- dilithium tetrachlorocuprate(II) (space group C2/m, monoclinic): r2SCAN+rVV10 cell volume V (Z = 2) 259.6 Å³, volume per atom 18.54 Å³
- SnPb3Cl4I4 (space group P1, triclinic): r2SCAN+rVV10 volume of the unit cell 419.6 Å³, number of atoms in the cell 12
- NiMgGe (space group P4/nmm, tetragonal): SG4 cell volume (6 atoms) 92.57 Å³
- Dy2Ni4H (space group Imm2, orthorhombic): r2SCAN cell volume (Z = 2) 185.9 Å³
- NiAgAl2 (space group R-3m, rhombohedral): MACE-MPA-0 (machine-learned potential) cell volume (hexagonal axes) 175.6 Å³, number of formula units Z 3
- B27 iron monoboride: r2SCANh volume of the conventional unit cell 66.96 Å³, number of atoms in the cell 8
- ordered Sn0.125Si0.875 (space group Cm, monoclinic): PBEsol volume of the conventional unit cell (16 atoms) 345.4 Å³
- Pt2CuAl (space group P4/mmm, tetragonal): PBEsol unit-cell volume 54.44 Å³, number of formula units Z 1
- Si3GeSn2 (space group P3m1, trigonal): MACE-MPA-0 (machine-learned potential) unit-cell volume (Z = 1) 153.5 Å³, volume per atom 25.59 Å³
- La2ZnHgHf2As6 (space group Pm): HSE03 volume of the conventional unit cell 280.1 Å³, number of formula units Z 1
- PbGe8C (space group R3m): MACE-MPA-0 (machine-learned potential) cell volume V (hexagonal axes, Z = 3) 682.6 Å³
- LaScPt2Zn (space group I-4m2, tetragonal): PBEsol conventional cell volume (10 atoms) 202.0 Å³, volume per atom 20.20 Å³
- Ga2LuAlS6 (space group R3, rhombohedral): r2SCAN cell volume V (hexagonal axes, Z = 3) 585.8 Å³
- Ti3Mo2Cu5 (space group P3m1, trigonal): PET-OMat-S (machine-learned potential) conventional cell volume (Z = 1) 143.5 Å³, volume per atom 14.35 Å³
- Na3Mg3Sc3TeSe8 (space group Cm, monoclinic): r2SCAN unit cell volume 888.8 Å³, number of atoms in the cell 36
- SnGe2SeTe2 (space group P-3m1, trigonal): r2SCAN unit-cell volume 160.8 Å³, number of atoms in the cell 6
- Sr3GeO5 (space group P4/ncc, tetragonal): r2SCAN unit cell volume (Z = 4) 556.2 Å³
- Rh2WO6 (space group P4_2/mnm, tetragonal): PBEsol unit-cell volume 191.4 Å³, number of atoms in the cell 18
- CuAl5Se8 (space group F-43m): r2SCAN unit cell volume 1170 Å³, number of formula units Z 4
- α-germanium: r2SCAN unit-cell volume (8 atoms) 182.8 Å³, volume per atom 22.85 Å³
- Ti3VGa2 (space group Cmmm, orthorhombic): r2SCAN unit cell volume (12 atoms) 187.3 Å³, volume per atom 15.61 Å³
- ScVWO7 (space group R-3m, rhombohedral): r2SCAN+rVV10 cell volume V (hexagonal axes) 863.4 Å³, number of atoms in the cell 60
- RuAl2 (space group I4/mmm, tetragonal): HSE06 cell volume 81.65 Å³, number of atoms in the cell 6, volume per atom 13.61 Å³
- Sc2InAlN4 (space group P4mm, tetragonal): PET-OMAD-S+D3(BJ) (machine-learned potential) unit-cell volume (8 atoms) 85.30 Å³
- NbCo2Zn (space group I4/mmm, tetragonal): r2SCAN volume of the unit cell (8 atoms) 103.8 Å³
- Au2AlSn (space group P-6m2, hexagonal): revPBE cell volume V 87.49 Å³, number of atoms in the cell 4, volume per atom 21.87 Å³
- NaLiMn3O6 (space group C2, monoclinic): PBEsol unit cell volume 230.0 Å³, number of formula units Z 2, volume per atom 10.46 Å³
- YbMgNi4 (space group F-43m, cubic): r2SCAN unit-cell volume (24 atoms) 329.8 Å³, volume per atom 13.74 Å³
- Ag5Cu (space group Pmmm): EAM (force field) conventional cell volume 98.39 Å³, number of atoms in the cell 6
- Ir3Zn (space group Imm2, orthorhombic): r2SCAN cell volume 112.2 Å³, number of atoms in the cell 8
- Nb3VC2N2 (space group Pmm2, orthorhombic): r2SCAN volume of the unit cell (Z = 1) 84.58 Å³
- Pt2SnSiSe2 (space group P21): r2SCAN+rVV10 unit cell volume (12 atoms) 230.3 Å³, volume per atom 19.19 Å³